Calculated properties

AuCl in I4$_{1}$/amd, Pb dopant on an Au site (Pb$_{Au}$), 1 out of 16 / r2SCAN meta-GGA (remark: doubtful: two programs disagree under PBEsol) / per-atom volume change ΔV/V$_{0}$ 2.598 %